| crystal | symmetry | theory | remark | total spin moment [μB per formula unit] |
|---|---|---|---|---|
| Mn2HgS2Te | Imm2 | vdW-DF | not the ground state | 9.98 |